First-principles data

crystal; symmetry; case; functional; remark; result
Mg₆CrVO₈; P4/mmm; -; r2SCAN meta-GGA; -; "closest Cr–O contact distance 2.11 angstrom; closest Mg–O contact distance 2.11 angstrom; closest V–O contact distance 2.12 angstrom"
LaY₂ZrO; P4/mmm; -; DFT (PBEsol); -; "elastic modulus C33 125.7 GPa; elastic modulus C44 52.07 GPa; Drude ħω_p (rms average over x, y and z) 3.614 eV; intraband plasma energy for polarisation parallel to the basal plane 3.512 eV; c-axis Drude plasma frequency 3.811 eV; orientation-averaged ρλ product 14.47 10⁻¹⁶ Ω m²"
SrZnGaGe2; I-4m2; -; r2SCAN meta-GGA; -; "ħω_p 4.95 eV; RMS Fermi velocity 9.03 ×10⁵ m/s; ρλ 19.6 ×10⁻¹⁶ Ω m²; smallest intraband plasma frequency 2.81 eV; ħω_p (max) 5.73 eV; ρ0λ along the best axis 15.6 ×10⁻¹⁶ Ω m²"
Rb₃Ba₂PaO₆; C2/m; -; r2SCAN shifted to the HSE06 gap; -; "refractive index along c* at a wavelength of 589 nm 1.82; refractive index na at 589 nm 1.87; RI at 589 nm (along b) 1.87"
quadruple perovskite YCu₃Mn₄O₁₂; -; -; HSE06 hybrid DFT; -; "largest absolute integrated magnetization in any Mn atomic sphere 2.90 μB; largest absolute integrated magnetization in any Cu atomic sphere 0.72 μB"
ScTeSe4; C2/m; -; r2SCAN+rVV10; -; "single-crystal elastic constant C44 30.9 GPa; single-crystal elastic constant C55 11.0 GPa; single-crystal elastic constant C66 4.3 GPa; single-crystal elastic constant C15 -1.8 GPa; single-crystal elastic constant C25 -1.6 GPa; single-crystal elastic constant C35 -10.3 GPa"
Bi₃(TeO₆)(BO₃); P6₃; Be_B defect; r2SCAN with HSE06 band edges; further charges may be stable; "transition level (1+/1−) above Ev 0.65 eV; transition level (1+/1−) below Ec 3.38 eV"
Ba₃Fe₂RhO₉; P6₃mc; -; r2SCAN+U; -; CBM effective mass 2.70 m_e